Simulation summary

Ti4ZnInN2 (#187) / rVV10+U / unit-cell volume (Z = 1) 115.4 Å³ / volume per atom 14.43 Å³
UIr3B2 (#191) / r²SCAN / cell volume 81.18 Å³ / number of formula units Z 1 / volume per atom 13.53 Å³
Ga3SbAs2 (#156) / PET-OMat-S (machine-learned potential) / conventional cell volume 155.3 Å³ / number of atoms in the cell 6 / volume per atom 25.88 Å³
BiFeB2O6 (#148) / HISS (remark: not the ground state) / volume of the unit cell (hexagonal axes) 320.5 Å³ / number of atoms in the cell 30
gadolinium iodate (#14) / r²SCAN / unit cell volume (52 atoms) 814.8 Å³
wurtzite magnesium telluride / DFT-LDA / unit cell volume 129.0 Å³ / number of formula units Z 2 / volume per atom 32.26 Å³
RbK5Br6 (#12) / PBE+D3(BJ) / cell volume V (24 atoms) 868.5 Å³
MgTiN2 (#156) / GGA-PBE / conventional cell volume (4 atoms) 44.32 Å³ / volume per atom 11.08 Å³